DFT results

Pt₂Cu intermetallic (Pnma) by r²SCAN -> colour CIELAB (L*) 87, colour CIELAB (a*) 1, colour CIELAB (b*) 4, colour CIELAB (C*) 4
La4IrGa3 (Pmm2) by r²SCAN -> width of hyperbolic range 0.00 eV, mean interband ε2 from 800 to 2500 nm 39
Sr2LuWO6 (C2/m) by HISS (remark: doubtful: the cells may be in different spin or electronic states, so their differences needn't come from the stated change) -> density of states within about 0.2 eV of the Fermi level 0.233 states/eV per atom
Ag₆InSn intermetallic (P-6m2) by r²SCAN -> energy of formation -0.01 eV/atom
urea (CH4N2O) (P-421m), at 3 GPa by MGGAC -> hole mass (harmonic mean over directions) 5.005 m_e
hexagonal Re(0001)/cubic SrZrO₃(110) by r²SCAN+rVV10 -> shortest distance across 2.10 Å, interface dipole 1.89 eV
C7H3NO4Pb (P21/c), (10-1) surface, ending in H (out of OH2) over O (out of CO), CH, C, O, half a plane of Pb2C4, O, C (out of CO), C, OH (out of OH2) and N by r²SCAN+rVV10 -> calculated gap at face 3.09 eV
lanthanum iridium gallium antimonide La₂Ir₄Ga₃Sb (P-4m2) by r²SCAN -> electrons per atom (filled shells, Ga 4s) 1.2, band centre from the Fermi level (filled shells, Ga 4s) -7.01 eV, electrons per atom (filled shells, Ga 4p) 2.1, band centre from the Fermi level (filled shells, Ga 4p) -3.32 eV, electrons per atom (filled shells, Sb 5s) 1.4, band centre from the Fermi level (filled shells, Sb 5s) -10.37 eV